{"formula": "Ba2Al2O5", "sg": "C2/m", "xc": "DFT (r2SCAN)", "unit cell volume [Å³]": 254.1, "number of formula units Z": 2}
{"formula": "In2GaAl3N6", "sg": "Cm", "xc": "MACE-MPA-0 (machine-learned potential)", "volume of the conventional unit cell [Å³]": 297.5, "number of atoms in the cell": 24}
{"formula": "Sr3ONF", "sg": "Pnma", "xc": "hybrid DFT (HSE06)", "unit-cell volume [Å³]": 437.8, "number of formula units Z": 4}
{"formula": "SrMo2O4(AsO4)2", "sg": "P21/c", "xc": "DFT (r2SCAN)", "unit cell volume [Å³]": 476.7, "number of atoms in the cell": 34}